## C11H16Ag4I4N4 [P2/c]
r²SCAN+rVV10 shifted to the HSE06 gap results
optical absorption edge at 1 μm⁻¹ (direct transitions only): 3.58 eV
calculated absorption onset energy minus bandgap: 0.02 eV
optical absorption edge at 10 μm⁻¹ (direct transitions only): 4.26 eV
direct contribution to the absorption coefficient at 589 nm: 0.00 per μm
ideal PCE at 0.5 μm absorber thickness (direct transitions only): 1.0 %

## NaH₂AsO₄·H₂O [P2₁/m, no. 11]
r²SCAN+rVV10 shifted to the HSE06 gap results
optical absorption edge at 1 μm⁻¹ (direct transitions only): 6.43 eV
calculated absorption onset energy minus bandgap: 0.31 eV
optical absorption edge at 10 μm⁻¹ (direct transitions only): 7.15 eV
direct contribution to the absorption coefficient at 589 nm: 0.00 per μm
ideal PCE at 0.5 μm absorber thickness (direct transitions only): 0.0 %

## LiRaRhF₆ [P312, no. 149]
r²SCAN shifted to the HSE06 gap results
optical absorption edge at 1 μm⁻¹ (direct transitions only): 4.61 eV
calculated absorption onset energy minus bandgap: 0.03 eV
optical absorption edge at 10 μm⁻¹ (direct transitions only): 7.69 eV
direct contribution to the absorption coefficient at 589 nm: 0.00 per μm
ideal PCE at 0.5 μm absorber thickness (direct transitions only): 0.0 %

## Rb₂BaMgCl₆ [P2₁/c, no. 14]
r²SCAN+rVV10 shifted to the HSE06 gap results
optical absorption edge at 1 μm⁻¹ (direct transitions only): 6.78 eV
calculated absorption onset energy minus bandgap: 0.15 eV
optical absorption edge at 10 μm⁻¹ (direct transitions only): 7.31 eV
direct contribution to the absorption coefficient at 589 nm: 0.00 per μm
ideal PCE at 0.5 μm absorber thickness (direct transitions only): 0.0 %